* Ag3BO3 (R-3c), F on O's site, in equilibrium with the phases into which the crystal would decompose: r2SCAN with HSE06 band edges ΔEf(q = +1) with the Fermi energy at the VBM 0.27 eV, ΔEf(q = -1) with the Fermi energy at the VBM 4.14 eV